Within r2SCAN+U, scaled to measurement, double perovskite Ca3TeO6 is found to have a r²SCAN+U emission energy E_em of Mn²⁺ of 2.12 eV.
Within r2SCAN+U, scaled to measurement, Ca2YMg2Ge2O8(AsO4) (I41/acd) (ion: Mn2+, site: Mg) is found to have a r²SCAN+U emission energy E_em of Mn²⁺ of 1.67 eV.
Within r2SCAN+U, scaled to measurement, rhombohedral Ca3Al2O6 (R-3) is found to have a r²SCAN+U emission energy E_em of Mn²⁺ of 1.75 eV.
hexagonal CaSb2O6 (P63/mcm) was studied in r2SCAN+U, scaled to measurement, where its r²SCAN+U emission energy E_em of Mn²⁺ equals 2.38 eV.
Within r2SCAN+U, scaled to measurement, KZnZrF7 (Cmcm) is found to have a r²SCAN+U emission energy E_em of Mn²⁺ of 2.19 eV.
tetragonal Lu3Mg2GaGe2O12 (I41/a) was studied in r2SCAN+U, scaled to measurement, where its r²SCAN+U emission energy E_em of Mn²⁺ equals 2.24 eV.